With PET-MAD, harmonic, at constant volume, on a structure that the potential relaxed and DFT didn't, we obtain for Ti2MoAs5 in C2/m a harmonic heat capacity at 298 K by a learned potential of 186.4 J/(mol K).

With r2SCAN, we obtain for LaZn5Al7 in Imm2 an energy above hull of 64 meV/atom, a cohesive energy of 2.95 eV/atom, a states at Fermi level of 0.36 per eV per atom, an unenhanced Sommerfeld coefficient of 11.0 mJ/(mol K²) and a density of 4.97 g/cm³.

Calculations on Y5AuTe4 in I4/m with r2SCAN+rVV10 yield an energy above hull of 21 meV/atom, a cohesive energy of 5.01 eV/atom, a states at Fermi level of 0.28 per eV per atom, an unenhanced Sommerfeld coefficient of 6.7 mJ/(mol K²), a density of 6.70 g/cm³ and a formation energy with spin-orbit coupling of -1.464 eV/atom.

With r2SCAN, quasi-harmonic to first order, at constant pressure, with the electrons' part, if any, we obtain for TiSiAs in P4/nmm a heat capacity at constant pressure at 300 K by r2SCAN of 68.4 J/(mol K).